DFT results

1. PdAcRbO$_3$ [C2/m, #12]: hybrid DFT (HSE06) theoretical band gap 1.9 eV
2. CuZrP [P-6m2, #187]: hybrid DFT (HSE06) theoretical band gap 0.0 eV
3. V$_{11}$SrAs$_8$O$_{35}$ [P4, #75]: r2SCAN+U theoretical band gap 2.5 eV
4. Ru4CuAl3 [P4/mmm]: MACE-MPA-0 (machine-learned potential) volume 13 Å³ per atom